{"formula": "ordered HgBe2S1.5Se1.5", "sg": "P3m1", "xc": "SOGGA", "θD from the mean sound velocity [K]": 309.5}